[HSE06] ordered BeHg₀.₅Zn₀.₅Te₂ [P3m1]: lowest optical phonon at the zone centre (negative if imaginary) = 24.99 cm⁻¹
[r²SCAN] InGa4P2Sb3 [R3m], on the lattice of InGa4P2As3: lowest optical phonon at the zone centre (negative if imaginary) = 24.17 cm⁻¹
[r²SCAN] CaPdF₆ [Fm-3m], under biaxial strain of +3% in the (111) plane, other dimensions fixed: lowest optical phonon at the zone centre (negative if imaginary) = 38.38 cm⁻¹, mean electronic relative permittivity = 2.203, long-wavelength refractive index (mean over directions) = 1.484, birefringence (extraordinary less ordinary index) = -0.005
[r²SCAN] BaCdTiSe₄ [P4/nbm]: lowest optical phonon at the zone centre (negative if imaginary) = 29.83 cm⁻¹, mean electronic relative permittivity = 5.231, long-wavelength refractive index (mean over directions) = 2.287, birefringence (extraordinary less ordinary index) = 0.095
[PET-OMAD-S (machine-learned potential)] CdIn₂SiAs₄ [I-42m]: lowest optical phonon at the zone centre (negative if imaginary) = 44.28 cm⁻¹, mean lattice thermal conductivity at 300 K = 7.350 W/(m K), lattice thermal conductivity across the c axis at 300 K = 7.599 W/(m K), lattice thermal conductivity along the c axis at 300 K = 6.851 W/(m K), mean lattice thermal conductivity at 300 K with a single isotope of each element = 7.418 W/(m K)
[HSE06] ScCo₂Pb [Fm-3m] (remark: doubtful): lowest optical phonon at the zone centre (negative if imaginary) = 140.6 cm⁻¹
[r²SCAN] La₂PdCuGe₂ [P-6m2], under uniaxial strain of +0.8% in the [1-100] direction: lowest optical phonon at the zone centre (negative if imaginary) = 41.10 cm⁻¹
[PBEsol] Au₄In₃ [I4/mmm]: lowest optical phonon at the zone centre (negative if imaginary) = 13.11 cm⁻¹
[PBEsol] Pb₂CuO₄ [I4/mmm]: lowest optical phonon at the zone centre (negative if imaginary) = -55.16 cm⁻¹
[PBEsol] Sc₆PtAl₂ [P-62m], lattice fixed to that of Hf₆PtAl₂: lowest optical phonon at the zone centre (negative if imaginary) = 86.44 cm⁻¹
[PET-OMat-S (machine-learned potential)] RbKLiP [P6₃mc]: lowest optical phonon at the zone centre (negative if imaginary) = 27.79 cm⁻¹
[LDA] Sr₄Zn [Pm-3m], lattice fixed to that of Sr₄Ag: lowest optical phonon at the zone centre (negative if imaginary) = 37.58 cm⁻¹